Task: estimate the optB86b-vdW result for orthorhombic Co$_2$WTa$_3$ in Fmm2.
Answer: conventional cell volume 358.1 Å³ and number of formula units Z 4

Task: estimate the PBE+D3(BJ) result for trigonal ordered HfS$_{0.5}$Se$_{1.5}$ in P3m1.
Answer: conventional cell volume 141.2 Å³, number of atoms in the cell 6 and volume per atom 23.54 Å³